the study of doping limits (r2SCAN, against HSE06's band edges) run on NaMgSb (P4/nmm) finished: n-type doping limit below the conduction band minimum = -0.11 eV, p-type doping limit relative to the valence band maximum = -0.23 eV
the study of doping limits (r2SCAN, against HSE06's band edges) run on Y2MgSe4 spinel finished: n-type doping limit below the conduction band minimum = -0.74 eV, p-type doping limit relative to the valence band maximum = 0.37 eV, lower of the two doping limits, each measured into the gap from its band edge = -0.74 eV